Crystal & Space group & Case & Functional & Result \\
\hline
Au2GaSn2 & Cmc21 & substitutional Cd on the Ga site (CdGa), 1 of 6 replaced & GGA-PBEsol & ΔE_sub 0.42 eV \\
Ni2ScY & Fm-3m & - & r²SCAN & plasma energy 6.02 eV; root-mean-square Fermi velocity 6.00 ×10⁵ m/s; ρλ 8.23 ×10⁻¹⁶ Ω m² \\
Ga4La2NiSn2 & I4/mmm & 119Sn Mössbauer spectrum & r²SCAN & isomer shift at Sn nuclei (CaSnO3 or SnO2 standard) 2.04 mm/s; Sn quadrupole splitting -0.30 mm/s; main component V_zz of the EFG tensor at Sn 3.57 ×10²¹ V/m²; Sn quadrupolar asymmetry parameter η_Q 0.00 \\
Sr2Cu2Ag & Immm & - & r²SCAN & reflectivity for light of wavelength 450 nm 52 %; reflectivity for light of wavelength 550 nm 60 %; reflectivity for light of wavelength 633 nm 63 %; reflectivity for light of wavelength 650 nm 63 % \\